formula & symmetry & theory & remark & total magnetic moment [μB per formula unit] \\
\hline
tetragonal CrTi$_2$O$_6$ & P-42$_1$m, #113 & r2SCAN+U & the magnetic order is undecided & 2.00 \\
CoCu2Ag & P2/m & revTPSS & another spin order may be lower & 1.79 \\
orthorhombic BaPt$_2$O$_5$ & Fmmm, #69 & r2SCAN & - & 0.00 \\
monoclinic SrIr$_2$O$_6$ & C2/m, #12 & r2SCAN & - & 0.00 \\